Simulation summary

## CaLaO2(O2) in Cm
r²SCAN results
formation energy: -2.54 eV per atom

## Fe3GaSb2 in P6/mmm
PBEsol results
elastic constant C33: 231.1 GPa
elastic constant C44: 60.56 GPa
highest zone-centre vibration of the computed cell: 313.8 cm⁻¹
largest spin moment on one atom: 1.506 μB
Poisson's ratio (Hill average): 0.318
longitudinal speed of sound in a polycrystal: 4.935 km/s

## Ca2Rh5Ga4 in Fmmm
r²SCAN results
interband ε2 (3 eV): 8.8
interband ε2 (5 eV): 4.9

## Ag4GeSb3Te8 in R-3m
r²SCAN+rVV10 results
reflectance (450 nm): 74 %
reflectance (550 nm): 71 %
reflectance (633 nm): 63 %
reflectance (650 nm): 62 %

## Pt2AgCu5 in P4/mmm
MS1 results
density of states within about 0.2 eV of the Fermi level: 0.442 states/eV per atom

## Cs2PdAuO4 in Amm2
r²SCAN results
site moments (Pd): 0.33 μB
site moments (Au): 0.06 μB

## Ga3AlN4 in Pm
r²SCAN results
elastic constant (C46): 0.6 GPa

## Ti4PdCu in P4/mmm
OFR2 results
density: 6.51 g/cm³
states at Fermi level: 0.47 per eV per atom

## NaCaP3O9 in P-1
r²SCAN results
energy above hull: 0.0 meV/atom
cohesive energy: 5.39 eV/atom
density: 2.86 g/cm³
expt.: density = 2.865 g/cm³ (triclinic, crystalline polyphosphate fibre)

## RbCrP2Se2S5 in C2
r²SCAN+rVV10 results
energy above hull: 5 meV/atom
cohesive energy: 3.62 eV/atom
density: 3.13 g/cm³

## NbPt2 in I4/mmm
PET-MAD-S 1.6 (machine-learned potential) results
elastic constant C44: 80.69 GPa
Poisson's ratio (Hill average): 0.408

## La3Cu4P4O2 in I4/mmm
r²SCAN results
shear modulus: 49.8 GPa
Young's modulus: 127 GPa
Poisson ratio: 0.28
density: 6.25 g/cm³
hydrostatic bulk modulus: 95.3 GPa
universal anisotropy index: 0.29

## SrI2·6H2O in P321
HSE06 results
calculated least direct gap: 4.49 eV
calculated band gap with spin-orbit coupling: 4.37 eV
calculated least direct gap with spin-orbit coupling: 4.37 eV

## B20 ruthenium monosilicide, -3% (111) biaxial strain
PBEsol results
lowest optical phonon at the zone centre (negative if imaginary): 167.6 cm⁻¹

## BeCdSn2Bi4 in I-4
PBEsol results
lowest optical phonon at the zone centre (negative if imaginary): 26.75 cm⁻¹

## Ca3Ga3Si2SbO14 in P321, -1.5% biaxial strain in the (0001) plane
HSE06 results
strain normal to the (0001) plane: 1.039 %